Ag2Al2S3Se [C2] was studied in DFT (PBEsol), where its conventional cell volume equals 343.2 Å³ and its number of formula units Z equals 2. Within r2SCANh, Ba4Ag3Ge20 [Pm-3n] is found to have a conventional cell volume of 1281 Å³ and a number of atoms in the cell of 54. Within r2SCAN+rVV10, 2H-S2W [P63/mmc] is found to have a unit cell volume (6 atoms) of 108.4 Å³. TiV2Ru [F-43m] was studied in vdW-DF-C09, where its unit cell volume equals 217.3 Å³, its number of atoms in the cell equals 16 and its volume per atom equals 13.58 Å³. zinc-blende InSb [F-43m] was studied in r2SCAN+rVV10, where its cell volume V equals 277.3 Å³, its number of atoms in the cell equals 8 and its volume per atom equals 34.66 Å³. Within SevenNet-l3i5+D3(BJ) (machine-learned potential), Ag6N2O6SSe [R3] is found to have a unit-cell volume (hexagonal axes) of 695.8 Å³ and a number of atoms in the cell of 48. Within rev-vdW-DF2, C5Ge3Pb4Zr4 [P3m1] is found to have a volume of the conventional unit cell (16 atoms) of 339.7 Å³. ordered CoGe0.25Si0.75 [R3] was studied in SevenNet-l3i5 (machine-learned potential), where its unit cell volume (hexagonal axes, 24 atoms) equals 271.1 Å³ and its volume per atom equals 11.29 Å³. ordered ZrPtSi0.5Ge0.5 [Pmn21] was studied in DFT (PBEsol), where its unit cell volume (12 atoms) equals 197.2 Å³. Within DFT (PBEsol), AlCaGe [P63mc] is found to have a unit-cell volume of 134.8 Å³ and a number of formula units Z of 2. Ag2BiK2Na2Sb [Pm] was studied in DFT (PBEsol), where its unit-cell volume (Z = 1) equals 242.3 Å³. CuTiO3 [Pnma] was studied in DFT (r2SCAN), where its cell volume equals 199.3 Å³, its number of formula units Z equals 4 and its volume per atom equals 9.964 Å³. Within DFT (PBE), γ-AlTi [P4/mmm] is found to have a unit-cell volume (2 atoms) of 32.45 Å³. PdTeSe [P3m1] was studied in r2SCAN+SOC, where its conventional cell volume equals 67.76 Å³, its number of atoms in the cell equals 3 and its volume per atom equals 22.59 Å³. Within DFT (r2SCAN), Gd3Mg2O14Sb3 [R-3m] is found to have a cell volume V (hexagonal axes) of 815.1 Å³, a number of atoms in the cell of 66 and a volume per atom of 12.35 Å³. B2 MgSc was studied in DFT (PBE), where its volume of the conventional unit cell equals 46.54 Å³ and its number of formula units Z equals 1. Within DFT (PBE), Ag [Fm-3m] is found to have a volume of the unit cell of 71.33 Å³, a number of atoms in the cell of 4 and a volume per atom of 17.83 Å³. Within DFT (PBE), ordered AlP0.4As0.4Sb0.2 [I-4m2] is found to have a volume of the conventional unit cell (20 atoms) of 473.4 Å³. Ru3Ta [P63/mmc] was studied in PET-OMat-S (machine-learned potential), where its volume of the conventional unit cell equals 118.5 Å³ and its number of atoms in the cell equals 8. ordered Ga0.2Al0.8P0.4As0.6 [R3m] was studied in DFT (r2SCAN), where its cell volume (hexagonal axes) equals 655.6 Å³, its number of atoms in the cell equals 30 and its volume per atom equals 21.85 Å³. Sn7Si5 [P3m1] was studied in GFN1-xTB (tight binding), where its unit cell volume equals 338.6 Å³ and its number of atoms in the cell equals 12. Within DFT (PBEsol), ordered Hf0.5Ti1.5Zn [P-3m1] is found to have a unit cell volume of 98.07 Å³ and a number of atoms in the cell of 6. Within DFT (PBEsol), Pb2CdSe2Te [P-3m1] is found to have a cell volume V of 165.8 Å³ and a number of atoms in the cell of 6. Within DFT (r2SCAN), H3NNaO3P [P63] is found to have a conventional cell volume of 171.2 Å³, a number of atoms in the cell of 18 and a volume per atom of 9.510 Å³.